Computed values

r2SCAN+rVV10 gives LiI(100) (Fm$\bar{3}$m) on top of LuNiSb(110) (F$\bar{4}$3m) a work of separation of 0.868 J/m², a shortest distance across of 2.64 Å and an interface dipole of -1.75 eV.